Computed values

compound; space group; functional; result
HfRu3; Pm-3m; SCAN; "cell volume (Z = 1) 59.64 Å³; volume per atom 14.91 Å³"
Np1 O12 Sc6; R-3; PBEsol; "volume of the conventional unit cell (hexagonal axes) 663.5 Å³; number of atoms in the cell 57"
Hg3 S1 Te2; Imm2; r2SCAN; unit cell volume (Z = 2) 385.1 Å³
CsYMnBr6; P312; r2SCAN+rVV10; "cell volume V (9 atoms) 346.1 Å³; volume per atom 38.46 Å³"
H2 Na6 Se1 Te1; Fm-3m; OFR2; "unit cell volume 749.2 Å³; number of atoms in the cell 40"
Mg5S4Se; R3m; PBEsol; "volume of the conventional unit cell (hexagonal axes) 696.3 Å³; number of atoms in the cell 30"
As1 P6; P2; vdW-DF3-opt2; volume of the conventional unit cell (Z = 6) 1018 Å³
Cu1 Pt1 Ti4; P4/mmm; r2SCAN+SOC; "cell volume V 93.74 Å³; number of formula units Z 1"